{"compound": "orthorhombic Sc3CrC3", "space_group": "Cmcm", "method": "DFT-r2SCAN", "μ_0M [T]": 0.069, "spin polarization ratio at the Fermi level [%]": 14}
{"compound": "tetragonal CaTaWO6", "space_group": "P42nm", "method": "r2SCAN+U", "μ_0M [T]": 0.10}
{"compound": "hexagonal Eu4OBr6", "space_group": "P63mc", "method": "r2SCAN+rVV10", "μ_0M [T]": 1.07}
{"compound": "trigonal LiTlNbF6", "space_group": "P-31c", "method": "DFT-r2SCAN", "μ_0M [T]": 0.077}